First-principles data

Task: estimate the r2SCAN+rVV10 result for recoil-free γ-ray resonance absorption by iron-57 in Fe(C4H4N8)(SCN)2·2H2O (No. 2).
Answer: δ_IS (Fe, rel. to α-Fe) 0.43 mm/s, Fe Mössbauer ΔE_Q 0.96 mm/s, principal component of the electric field gradient at the iron site 5.76 ×10²¹ V/m² and EFG asymmetry parameter η at the Fe site 0.14

Task: estimate the r²SCAN result for the 57Fe Mössbauer spectrum of RbFeIrAs2 (I-4m2).
Answer: δ_IS (Fe, rel. to α-Fe) 0.48 mm/s, Fe Mössbauer ΔE_Q 0.14 mm/s, principal component of the electric field gradient at the iron site 0.82 ×10²¹ V/m², EFG asymmetry parameter η at the Fe site 0.05 and local spin moment inside the Fe sphere 2.64 μB